Q: What does r2SCAN+rVV10 give for C14H26N4 [P-1]?
A: The shear modulus is 5.2 GPa, the Young's modulus E is 13.6 GPa, the ν is 0.30, the ρ_calc is 1.23 g/cm3, the bulk modulus is 11.1 GPa and the universal anisotropy index A^U is 2.0.

Q: What does r2SCAN+rVV10 shifted to the HSE06 gap give for CsP5 [Pmc2_1]?
A: The calculated absorption threshold measured from the band-gap energy is 0.01 eV, the threshold energy for direct absorption of 10 per micrometer is 2.67 eV, the α_dir(589 nm) is 0.00 per μm and the ideal PCE at 0.5 μm absorber thickness (direct transitions only) is 19.7 %.